{"formula": "triclinic Sc2BrCl5", "sg": "P1", "xc": "HSE06+D3", "unit cell volume [Å³]": 223.0, "number of formula units Z": 1, "volume per atom [Å³]": 27.88}
{"formula": "half-Heusler TiPdGe", "xc": "r2SCAN", "unit cell volume (Z = 4) [Å³]": 207.1}
{"formula": "La3MnN5", "sg": "I4/mcm", "xc": "r2SCAN", "unit cell volume [Å³]": 528.1, "number of atoms in the cell": 36, "volume per atom [Å³]": 14.67}
{"formula": "orthorhombic TaW2MoP4", "sg": "Amm2", "xc": "r2SCAN", "unit cell volume [Å³]": 236.1, "number of formula units Z": 2}